At the DFT-r2SCAN level, Mo5 Ti1 (Cmmm) shows an energy above hull of 28 meV/atom, a cohesive energy of 5.56 eV/atom, a states at Fermi level of 0.55 per eV per atom, an unenhanced Sommerfeld coefficient of 7.80 mJ/(mol K²) and a density of 9.36 g/cm³.

At the DFT-r2SCAN level, Ta2NiAs (Amm2) shows an energy above hull of 60 meV/atom, a cohesive energy of 6.29 eV/atom, a states at Fermi level of 0.43 per eV per atom, an unenhanced Sommerfeld coefficient of 4.08 mJ/(mol K²), a density of 13.55 g/cm³ and a formation energy with spin-orbit coupling of -0.428 eV/atom.

According to DFT-r2SCAN, CaZnGa3 (I4mm) has an energy above hull of 14 meV/atom, a cohesive energy of 2.84 eV/atom, a states at Fermi level of 0.18 per eV per atom, an unenhanced Sommerfeld coefficient of 2.15 mJ/(mol K²) and a density of 5.47 g/cm³.

At the DFT-r2SCAN level, Ir2 La3 Pd1 Sn3 (P-62m) shows an energy above hull of 25 meV/atom, a cohesive energy of 5.34 eV/atom, a states at Fermi level of 0.41 per eV per atom, an unenhanced Sommerfeld coefficient of 8.73 mJ/(mol K²), a density of 10 g/cm³ and a formation energy with spin-orbit coupling of -0.892 eV/atom.